Q: What does r²SCAN+rVV10 give for the lead iron niobium oxide Pb2FeNbO6 [P4/mmm, #123]?
A: The volume of the conventional unit cell (Z = 1) is 127.3 Å³.

Task: estimate the r²SCAN result for the barium vanadium oxide Ba2V2O5 [P4/mmm, #123].
Answer: volume of the conventional unit cell 125.5 Å³ and number of formula units Z 1

Task: estimate the GGA-PBEsol result for tetragonal AgInSe2.
Answer: volume of the conventional unit cell 437.0 Å³ and number of formula units Z 4

Task: estimate the r²SCAN+U result for the tantalum vanadium oxide TaVO4 [I4_1md, #109].
Answer: volume of the conventional unit cell (24 atoms) 266.4 Å³

Task: estimate the r²SCAN+rVV10 result for intermetallic Rh4NiZn [C2/m, #12].
Answer: volume of the conventional unit cell (12 atoms) 156.3 Å³

Q: What does r²SCAN give for the lithium thorium nitride Li2ThN2 [P-3, #147]?
A: The volume of the conventional unit cell is 195.6 Å³ and the number of atoms in the cell is 15.

Task: estimate the GGA-PBE result for AlO(OH) [Pmn2_1, #31].
Answer: volume of the conventional unit cell 58.32 Å³ and number of atoms in the cell 8

Q: What does SevenNet-l3i5+D3(BJ) (machine-learned potential) give for LaIBr2 [Cmc2_1, #36]?
A: The volume of the conventional unit cell is 534.4 Å³ and the number of formula units Z is 4.

Q: What does r²SCAN+U give for Ba3Er2Cu2PtO10 [C2/m, #12]?
A: The volume of the conventional unit cell is 510.8 Å³ and the number of formula units Z is 2.

Task: estimate the MACE-MPA-0 (machine-learned potential) result for InAlPSb [P3m1, #156].
Answer: volume of the conventional unit cell (4 atoms) 110.1 Å³

Q: What does r²SCAN give for the sodium beryllium nitride Na4BeN2 [R-3m, #166]?
A: The volume of the conventional unit cell (hexagonal axes) is 305.1 Å³ and the number of atoms in the cell is 21.

Q: What does PET-MAD-S 1.6 (machine-learned potential) give for the tantalum rhenium silicide Ta5Re6Si [Cmmm, #65]?
A: The volume of the conventional unit cell is 376.1 Å³, the number of formula units Z is 2 and the volume per atom is 15.67 Å³.

Task: estimate the LDA result for Na2Hg2CSe [P-6m2, #187].
Answer: volume of the conventional unit cell 124.9 Å³ and number of formula units Z 1

Task: estimate the r²SCAN+D4 result for C2H4N3S2Br [P-1, #2].
Answer: volume of the conventional unit cell 333.6 Å³ and number of formula units Z 2

Q: What does PET-OMat-S+D3(BJ) (machine-learned potential) give for K3BP2 [C2/c, #15]?
A: The volume of the conventional unit cell is 669.5 Å³, the number of formula units Z is 4 and the volume per atom is 27.90 Å³.

Task: estimate the r²SCAN result for the potassium cobalt nitride KCoN [P2_1/c, #14].
Answer: volume of the conventional unit cell (Z = 8) 442.8 Å³